First-principles data

* rhombohedral IGZO in R3m: DFT-PBEsol unit cell volume (hexagonal axes, 21 atoms) 244.7 Å³
* monoclinic TiAs2S5 in C2: r²SCAN+rVV10 unit cell volume (Z = 2) 346.1 Å³
* trigonal HfNb2C3 in P-3m1: DFT-r2SCAN unit cell volume (6 atoms) 69.78 Å³
* monoclinic Y2W2O7 in C2/m: r²SCAN+U unit cell volume (Z = 4) 547.4 Å³, volume per atom 12.44 Å³
* rhombohedral PtAu in R-3m: DFT-r2SCAN unit cell volume (hexagonal axes, Z = 3) 97.86 Å³
* cubic PdCuAl2 in Fm-3m: rSCAN unit cell volume 218.5 Å³, number of atoms in the cell 16, volume per atom 13.66 Å³
* Ca3Ag3PAs2 in P-6: r²SCAN+D3(BJ)-ATM unit cell volume 184.8 Å³, number of formula units Z 1, volume per atom 20.54 Å³
* Cu6InAuS4 in R-3: PET-OMat-S (machine-learned potential) unit cell volume (hexagonal axes) 603.6 Å³, number of atoms in the cell 36
* tetragonal HfTiSi in I4/mmm: DFT-PBEsol unit cell volume (12 atoms) 200.2 Å³
* orthorhombic Zr2(CN2)N2 in Immm: DFT-r2SCAN unit cell volume (14 atoms) 212.1 Å³
* hexagonal TaGe in P6_3/mmc: TPSS unit cell volume (4 atoms) 86.05 Å³
* TlSe-type TlInS2 in I4/mcm: DFT-PBEsol unit cell volume 396.4 Å³, number of formula units Z 4
* hexagonal CaAuP in P6_3/mmc: DFT-r2SCAN unit cell volume (Z = 2) 125.0 Å³
* orthorhombic Ag4InSn2Sb in Pmm2: PET-OMat-S (machine-learned potential) unit cell volume 180.6 Å³, number of formula units Z 1
* orthorhombic Sr2Zn2In5Ga in Amm2: PET-OMat-S (machine-learned potential) unit cell volume 517.9 Å³, number of atoms in the cell 20, volume per atom 25.89 Å³
* hexagonal Ba3AgSi5 in P-62m: DFT-r2SCAN unit cell volume 234.7 Å³, number of formula units Z 1, volume per atom 26.08 Å³